Computed values

- WMo₂Te₄Se₂ (space group P3m1, no. 156), mobile electrons: r²SCAN with spin–orbit coupling (remark: The undoped crystal's own electrons and holes change the coefficient by 10 μV/K or more up to 10¹⁸ per cm³ at 600 K and up to 10¹⁹ at 900 K, and the second set's often at heavier doping and lower temperature too. Those values hang on the gap, and on giving electrons and holes the same relaxation time. r2SCAN usually makes a gap too narrow. HSE06 gives these bands a gap of 0.71 eV) 600 K Seebeck coefficient when doped to 1e+18 carriers per cubic centimeter -386 uV/K, 600 K Seebeck coefficient when doped to 1e+19 carriers per cubic centimeter -324 uV/K, 600 K Seebeck coefficient when doped to 1e+20 carriers per cubic centimeter -134 uV/K
- B2 caesium auride, mobile electrons: HSE06 with spin–orbit coupling 600 K Seebeck coefficient when doped to 1e+18 carriers per cubic centimeter -516 uV/K, 600 K Seebeck coefficient when doped to 1e+19 carriers per cubic centimeter -320 uV/K, 600 K Seebeck coefficient when doped to 1e+20 carriers per cubic centimeter -142 uV/K
- La₂ZnO₄ (lanthanum zinc oxide) (space group C2/m, no. 12), mobile electrons: r²SCAN with spin–orbit coupling 600 K Seebeck coefficient when doped to 1e+18 carriers per cubic centimeter -513 uV/K, 600 K Seebeck coefficient when doped to 1e+19 carriers per cubic centimeter -317 uV/K, 600 K Seebeck coefficient when doped to 1e+20 carriers per cubic centimeter -139 uV/K
- AgSc(SeO₄)₂ (space group C2/m, no. 12), valence-band holes: HSE06 with spin–orbit coupling (remark: The holes are so heavy that they may hop rather than move in bands, which the calculation assumes) 600 K Seebeck coefficient when doped to 1e+18 carriers per cubic centimeter 779 uV/K, 600 K Seebeck coefficient when doped to 1e+19 carriers per cubic centimeter 581 uV/K, 600 K Seebeck coefficient when doped to 1e+20 carriers per cubic centimeter 382 uV/K, 600 K Seebeck coefficient when doped to 1e+21 carriers per cubic centimeter 182 uV/K
- arsenopyrite-type iridium dinitride, mobile electrons: HSE06 with spin–orbit coupling 600 K Seebeck coefficient when doped to 1e+18 carriers per cubic centimeter -747 uV/K, 600 K Seebeck coefficient when doped to 1e+19 carriers per cubic centimeter -549 uV/K, 600 K Seebeck coefficient when doped to 1e+20 carriers per cubic centimeter -352 uV/K, 600 K Seebeck coefficient when doped to 1e+21 carriers per cubic centimeter -169 uV/K
- rhombohedral neodymium aluminum oxide, valence-band holes: r²SCAN with spin–orbit coupling 600 K Seebeck coefficient when doped to 1e+18 carriers per cubic centimeter 812 uV/K, 600 K Seebeck coefficient when doped to 1e+19 carriers per cubic centimeter 614 uV/K, 600 K Seebeck coefficient when doped to 1e+20 carriers per cubic centimeter 416 uV/K, 600 K Seebeck coefficient when doped to 1e+21 carriers per cubic centimeter 224 uV/K
- In₂TeS₂ (space group I4₁md, no. 109), mobile electrons: HSE06 with spin–orbit coupling 600 K Seebeck coefficient when doped to 1e+18 carriers per cubic centimeter -407 uV/K, 600 K Seebeck coefficient when doped to 1e+19 carriers per cubic centimeter -216 uV/K, 600 K Seebeck coefficient when doped to 1e+20 carriers per cubic centimeter -74 uV/K
- YSbF₈ (space group P2₁/m, no. 11), valence-band holes: HSE06 with spin–orbit coupling (remark: The holes are so heavy that they may hop rather than move in bands, which the calculation assumes) 600 K Seebeck coefficient when doped to 1e+18 carriers per cubic centimeter 822 uV/K, 600 K Seebeck coefficient when doped to 1e+19 carriers per cubic centimeter 624 uV/K, 600 K Seebeck coefficient when doped to 1e+20 carriers per cubic centimeter 425 uV/K, 600 K Seebeck coefficient when doped to 1e+21 carriers per cubic centimeter 224 uV/K
- PdPtS₂ (palladium platinum sulfide) (space group Pmmm, no. 47), valence-band holes: HSE06 with spin–orbit coupling 600 K Seebeck coefficient when doped to 1e+18 carriers per cubic centimeter 664 uV/K, 600 K Seebeck coefficient when doped to 1e+19 carriers per cubic centimeter 467 uV/K, 600 K Seebeck coefficient when doped to 1e+20 carriers per cubic centimeter 281 uV/K, 600 K Seebeck coefficient when doped to 1e+21 carriers per cubic centimeter 131 uV/K
- Y2AgF7 (space group R-3m), electrons: HSE06 with spin–orbit coupling 600 K Seebeck coefficient when doped to 1e+18 carriers per cubic centimeter -568 uV/K, 600 K Seebeck coefficient when doped to 1e+19 carriers per cubic centimeter -371 uV/K, 600 K Seebeck coefficient when doped to 1e+20 carriers per cubic centimeter -182 uV/K, 600 K Seebeck coefficient when doped to 1e+21 carriers per cubic centimeter -37 uV/K
- Mg₃MoO₆ (magnesium molybdenum oxide) (space group R3̄, no. 148), valence-band holes: HSE06 with spin–orbit coupling (remark: The holes are so heavy that they may hop rather than move in bands, which the calculation assumes) 600 K Seebeck coefficient when doped to 1e+18 carriers per cubic centimeter 813 uV/K, 600 K Seebeck coefficient when doped to 1e+19 carriers per cubic centimeter 614 uV/K, 600 K Seebeck coefficient when doped to 1e+20 carriers per cubic centimeter 416 uV/K, 600 K Seebeck coefficient when doped to 1e+21 carriers per cubic centimeter 214 uV/K
- gamma-indium sesquiselenide (space group P6₁, no. 169), valence-band holes: r²SCAN with spin–orbit coupling 600 K Seebeck coefficient when doped to 1e+18 carriers per cubic centimeter 662 uV/K, 600 K Seebeck coefficient when doped to 1e+19 carriers per cubic centimeter 465 uV/K, 600 K Seebeck coefficient when doped to 1e+20 carriers per cubic centimeter 273 uV/K, 600 K Seebeck coefficient when doped to 1e+21 carriers per cubic centimeter 104 uV/K
- sodium triniobate (space group Ibam, no. 72), valence-band holes: r²SCAN with spin–orbit coupling 600 K Seebeck coefficient when doped to 1e+18 carriers per cubic centimeter 754 uV/K, 600 K Seebeck coefficient when doped to 1e+19 carriers per cubic centimeter 556 uV/K, 600 K Seebeck coefficient when doped to 1e+20 carriers per cubic centimeter 357 uV/K, 600 K Seebeck coefficient when doped to 1e+21 carriers per cubic centimeter 159 uV/K
- sodium tetrachlorogallate (space group P2₁2₁2₁, no. 19), mobile electrons: r²SCAN with spin–orbit coupling 600 K Seebeck coefficient when doped to 1e+18 carriers per cubic centimeter -514 uV/K, 600 K Seebeck coefficient when doped to 1e+19 carriers per cubic centimeter -318 uV/K, 600 K Seebeck coefficient when doped to 1e+20 carriers per cubic centimeter -141 uV/K
- PbCdOCl₂ (space group P2₁/c, no. 14), valence-band holes: r²SCAN with spin–orbit coupling 600 K Seebeck coefficient when doped to 1e+18 carriers per cubic centimeter 731 uV/K, 600 K Seebeck coefficient when doped to 1e+19 carriers per cubic centimeter 533 uV/K, 600 K Seebeck coefficient when doped to 1e+20 carriers per cubic centimeter 336 uV/K, 600 K Seebeck coefficient when doped to 1e+21 carriers per cubic centimeter 147 uV/K
- BaMgSiS₄ (space group P2₁/m, no. 11), valence-band holes: r²SCAN with spin–orbit coupling 600 K Seebeck coefficient when doped to 1e+18 carriers per cubic centimeter 687 uV/K, 600 K Seebeck coefficient when doped to 1e+19 carriers per cubic centimeter 488 uV/K, 600 K Seebeck coefficient when doped to 1e+20 carriers per cubic centimeter 291 uV/K, 600 K Seebeck coefficient when doped to 1e+21 carriers per cubic centimeter 97 uV/K